Ca₂CoTe₄O₁₀Cl₂ (space group P1̄) by r²SCAN+U → magnetic moment 0.0 Bohr magnetons per atom
Ti9W9Re8Tc6 (space group Fm-3m) by PBEsol → magnetic moment 0.0 Bohr magnetons per atom
La₂Pd₂S₅ (space group P4₂/m) by r²SCAN+rVV10 → magnetic moment 0.0 Bohr magnetons per atom
V₂Te₃ (space group P1̄) by r2SCAN → magnetic moment 0.8 Bohr magnetons per atom
Ca₂MnSbO₆ (space group C2/m), [001], [010] shear strain component = +3.6% by PBEsol (remark: not the ground state) → magnetic moment 0.4 Bohr magnetons per atom
Ag8Se (space group Cmmm) by r2SCAN → magnetic moment 0.0 Bohr magnetons per atom
FePt₂ (space group Cmcm) by r2SCAN → magnetic moment 1.3 Bohr magnetons per atom
Mn₂Co₂₁B₆ (space group Fm3̄m), +1.5% biaxial strain parallel to (001), zero out-of-plane strain by r2SCAN → magnetic moment 1.3 Bohr magnetons per atom